DFT results

Compound; Space group; Method; Remark; Result
vacancy-ordered double perovskite cesium hexabromoplatinate(IV); Fm-3m, #225; DFT-LDA; -; cell volume V (36 atoms) 1085 Å³
Li3Hg; Fm-3m, #225; r²SCAN; -; "cell volume 275.2 Å³; number of atoms in the cell 16"
BaSn2S3; P2_1/m, #11; r2SCAN+rVV10; -; cell volume (36 atoms) 969.1 Å³
Cs2RbAsTe3; C2/c, #15; r2SCAN+rVV10; -; unit-cell volume (56 atoms) 2402 Å³
KNaS; Pnma, #62; r2SCAN+rVV10; -; cell volume V (Z = 4) 293.8 Å³
GaPSe4; P-42c, #112; HSE06+D3; -; conventional cell volume (Z = 2) 345.3 Å³
LuCoZnGa4; Pmm2, #25; r²SCAN; -; "volume of the conventional unit cell 113.9 Å³; number of atoms in the cell 7; volume per atom 16.27 Å³"
Ta4Ru3RhGa2Al2; Imm2, #44; GGA-PBEsol; doubtful: it relaxed to a cell whose proportions differ from the given one's by over 8%; "volume of the unit cell (24 atoms) 358.2 Å³; volume per atom 14.93 Å³"
boron trisulfide-I; -; r2SCANh; -; "unit-cell volume (Z = 8) 850.8 Å³; volume per atom 21.27 Å³"
V2MoAu; P4/mmm, #123; r²SCAN; -; unit cell volume (Z = 1) 59.37 Å³
Ta2NbMoC3; Pm, #6; PET-OMat-S (machine-learned potential); -; "unit cell volume 171.1 Å³; number of formula units Z 2"
K3Ag3Bi2; R-3m, #166; r2SCAN+rVV10; -; unit-cell volume (hexagonal axes, 24 atoms) 744.2 Å³